Task: estimate the r²SCAN result for intermetallic MgGaSn$_2$ (P4/mmm) (remark: metallic, and in good metals electrons carry most of the heat).
Answer: Pugh ratio (K/G) 6.18, longitudinal acoustic velocity 3.22 km/s, shear wave velocity 1.18 km/s, average sound velocity 1.34 km/s, Θ$_D$ 140 K and amorphous limit of the lattice thermal conductivity 0.38 W/(m·K)

Q: What does r²SCAN give for intermetallic Ti$_5$MnIr$_6$ (P2/m) (remark: metallic, and in good metals electrons carry most of the heat)?
A: The Pugh ratio (K/G) is 2.40, the longitudinal acoustic velocity is 5.19 km/s, the shear wave velocity is 2.68 km/s, the average sound velocity is 3.00 km/s, the Θ$_D$ is 365 K and the amorphous limit of the lattice thermal conductivity is 0.98 W/(m·K).

Q: What does r²SCAN give for MgTiPd2Bi2 (I-42d)?
A: The Pugh ratio (K/G) is 2.73, the longitudinal acoustic velocity is 3.98 km/s, the shear wave velocity is 1.97 km/s, the average sound velocity is 2.21 km/s, the Θ$_D$ is 237 K and the amorphous limit of the lattice thermal conductivity is 0.57 W/(m·K).

Q: What does r²SCAN give for ScCu3Al2 (P63/mmc) (remark: metallic, and in good metals electrons carry most of the heat)?
A: The Pugh ratio (K/G) is 1.72, the longitudinal acoustic velocity is 6.15 km/s, the shear wave velocity is 3.52 km/s, the average sound velocity is 3.91 km/s, the Θ$_D$ is 477 K and the amorphous limit of the lattice thermal conductivity is 1.2 W/(m·K).

Q: What does r²SCAN give for Ti2Zn5Al (Pbam) (remark: metallic, and in good metals electrons carry most of the heat)?
A: The Pugh ratio (K/G) is 1.63, the longitudinal acoustic velocity is 5.73 km/s, the shear wave velocity is 3.33 km/s, the average sound velocity is 3.69 km/s, the Θ$_D$ is 449 K and the amorphous limit of the lattice thermal conductivity is 1.2 W/(m·K).

Q: What does r²SCAN give for intermetallic Ca$_5$CuIn$_4$ (P4/mmm) (remark: metallic, and in good metals electrons carry most of the heat)?
A: The Pugh ratio (K/G) is 1.84, the longitudinal acoustic velocity is 3.86 km/s, the shear wave velocity is 2.17 km/s, the average sound velocity is 2.41 km/s, the Θ$_D$ is 239 K and the amorphous limit of the lattice thermal conductivity is 0.51 W/(m·K).

Task: estimate the r2SCAN+rVV10 result for HfTiSe4 (P2/m).
Answer: Pugh ratio (K/G) 1.43, longitudinal acoustic velocity 3.33 km/s, shear wave velocity 2.00 km/s, average sound velocity 2.22 km/s, Θ$_D$ 230 K and amorphous limit of the lattice thermal conductivity 0.50 W/(m·K)

Q: What does r²SCAN give for Ca3(BO3)P (P63/mmc)?
A: The Pugh ratio (K/G) is 1.47, the longitudinal acoustic velocity is 7.17 km/s, the shear wave velocity is 4.28 km/s, the average sound velocity is 4.74 km/s, the Θ$_D$ is 556 K and the amorphous limit of the lattice thermal conductivity is 1.4 W/(m·K).

Task: estimate the r²SCAN result for the calcium tin nitride Ca$_2$SnN (Cmcm) (remark: metallic, and in good metals electrons carry most of the heat).
Answer: Pugh ratio (K/G) 1.60, longitudinal acoustic velocity 4.97 km/s, shear wave velocity 2.90 km/s, average sound velocity 3.22 km/s, Θ$_D$ 343 K and amorphous limit of the lattice thermal conductivity 0.77 W/(m·K)

Task: estimate the r2SCAN+rVV10 result for ordered LaSb$_{0.8}$P$_{0.2}$ (I4/mmm) (remark: metallic, and in good metals electrons carry most of the heat).
Answer: Pugh ratio (K/G) 1.69, longitudinal acoustic velocity 4.21 km/s, shear wave velocity 2.42 km/s, average sound velocity 2.69 km/s, Θ$_D$ 248 K and amorphous limit of the lattice thermal conductivity 0.49 W/(m·K)

Task: estimate the r²SCAN result for intermetallic NbIrAl$_2$ (P4/mmm) (remark: metallic, and in good metals electrons carry most of the heat).
Answer: Pugh ratio (K/G) 1.81, longitudinal acoustic velocity 5.93 km/s, shear wave velocity 3.35 km/s, average sound velocity 3.73 km/s, Θ$_D$ 449 K and amorphous limit of the lattice thermal conductivity 1.2 W/(m·K)

Q: What does r²SCAN give for intermetallic YNiCuIn (F$\bar{4}$3m) (remark: metallic, and in good metals electrons carry most of the heat)?
A: The Pugh ratio (K/G) is 3.31, the longitudinal acoustic velocity is 4.30 km/s, the shear wave velocity is 2.00 km/s, the average sound velocity is 2.25 km/s, the Θ$_D$ is 258 K and the amorphous limit of the lattice thermal conductivity is 0.69 W/(m·K).

Q: What does r²SCAN give for Mn$_4$Ga$_2$CN (P$\bar{3}$m1) (remark: metallic, and in good metals electrons carry most of the heat)?
A: The Pugh ratio (K/G) is 1.35, the longitudinal acoustic velocity is 5.98 km/s, the shear wave velocity is 3.65 km/s, the average sound velocity is 4.03 km/s, the Θ$_D$ is 528 K and the amorphous limit of the lattice thermal conductivity is 1.4 W/(m·K).

Q: What does r²SCAN give for intermetallic Ta$_5$Mn$_4$Co (P4/mmm) (remark: metallic, and in good metals electrons carry most of the heat)?
A: The Pugh ratio (K/G) is 2.04, the longitudinal acoustic velocity is 5.42 km/s, the shear wave velocity is 2.95 km/s, the average sound velocity is 3.29 km/s, the Θ$_D$ is 404 K and the amorphous limit of the lattice thermal conductivity is 1.1 W/(m·K).

Task: estimate the r2SCAN+U result for Bi$_2$NiSbO$_8$ (Cmmm) (remark: metallic, and in good metals electrons carry most of the heat).
Answer: Pugh ratio (K/G) 2.24, longitudinal acoustic velocity 5.75 km/s, shear wave velocity 3.04 km/s, average sound velocity 3.40 km/s, Θ$_D$ 433 K and amorphous limit of the lattice thermal conductivity 1.2 W/(m·K)

Task: estimate the r²SCAN result for intermetallic Sc$_2$RuRh (Fm$\bar{3}$m) (remark: metallic, and in good metals electrons carry most of the heat).
Answer: Pugh ratio (K/G) 2.26, longitudinal acoustic velocity 5.70 km/s, shear wave velocity 3.01 km/s, average sound velocity 3.36 km/s, Θ$_D$ 394 K and amorphous limit of the lattice thermal conductivity 1.0 W/(m·K)

Task: estimate the r²SCAN result for intermetallic Ti$_5$Co$_4$Rh (P4/mmm) (remark: metallic, and in good metals electrons carry most of the heat).
Answer: Pugh ratio (K/G) 2.01, longitudinal acoustic velocity 6.31 km/s, shear wave velocity 3.45 km/s, average sound velocity 3.85 km/s, Θ$_D$ 480 K and amorphous limit of the lattice thermal conductivity 1.3 W/(m·K)

Task: estimate the r²SCAN result for CaZr(BO3)2 (R-3).
Answer: Pugh ratio (K/G) 2.09, longitudinal acoustic velocity 7.43 km/s, shear wave velocity 4.02 km/s, average sound velocity 4.48 km/s, Θ$_D$ 594 K and amorphous limit of the lattice thermal conductivity 1.7 W/(m·K)

Q: What does r2SCAN+U give for C8H8N2Na2O14U (P-1)?
A: The Pugh ratio (K/G) is 1.91, the longitudinal acoustic velocity is 4.04 km/s, the shear wave velocity is 2.24 km/s, the average sound velocity is 2.50 km/s, the Θ$_D$ is 340 K and the amorphous limit of the lattice thermal conductivity is 0.99 W/(m·K).

Q: What does r²SCAN give for intermetallic FePd$_4$Au (Pmmm) (remark: metallic, and in good metals electrons carry most of the heat)?
A: The Pugh ratio (K/G) is 4.26, the longitudinal acoustic velocity is 4.32 km/s, the shear wave velocity is 1.82 km/s, the average sound velocity is 2.06 km/s, the Θ$_D$ is 249 K and the amorphous limit of the lattice thermal conductivity is 0.73 W/(m·K).

Task: estimate the r²SCAN result for intermetallic Nb$_4$W$_3$ (R$\bar{3}$m) (remark: metallic, and in good metals electrons carry most of the heat).
Answer: Pugh ratio (K/G) 4.03, longitudinal acoustic velocity 4.90 km/s, shear wave velocity 2.11 km/s, average sound velocity 2.39 km/s, Θ$_D$ 277 K and amorphous limit of the lattice thermal conductivity 0.77 W/(m·K)

Q: What does r²SCAN give for intermetallic CuAg$_4$Au$_5$ (P4/mmm) (remark: metallic, and in good metals electrons carry most of the heat)?
A: The Pugh ratio (K/G) is 4.57, the longitudinal acoustic velocity is 3.42 km/s, the shear wave velocity is 1.41 km/s, the average sound velocity is 1.59 km/s, the Θ$_D$ is 185 K and the amorphous limit of the lattice thermal conductivity is 0.53 W/(m·K).

Q: What does r²SCAN give for La2Ag3Ga (Pmm2) (remark: metallic, and in good metals electrons carry most of the heat)?
A: The Pugh ratio (K/G) is 2.82, the longitudinal acoustic velocity is 3.42 km/s, the shear wave velocity is 1.68 km/s, the average sound velocity is 1.89 km/s, the Θ$_D$ is 194 K and the amorphous limit of the lattice thermal conductivity is 0.45 W/(m·K).

Task: estimate the r²SCAN result for the strontium tantalum oxide Sr$_2$Ta$_2$O$_7$ (Cmc2$_1$).
Answer: Pugh ratio (K/G) 1.67, longitudinal acoustic velocity 5.67 km/s, shear wave velocity 3.27 km/s, average sound velocity 3.63 km/s, Θ$_D$ 449 K and amorphous limit of the lattice thermal conductivity 1.2 W/(m·K)